First-principles data

At the r2SCAN+rVV10 level, TaNb2Te6 (Cm) shows an electrons per atom (filled shells, Ta 5d) of 4.1, a band centre from the Fermi level (filled shells, Ta 5d) of -2.61 eV, an electrons per atom (filled shells, Nb 4d) of 4.4, a band centre from the Fermi level (filled shells, Nb 4d) of -2.34 eV, an electrons per atom (filled shells, Te 5s) of 1.8 and a band centre from the Fermi level (filled shells, Te 5s) of -11.38 eV.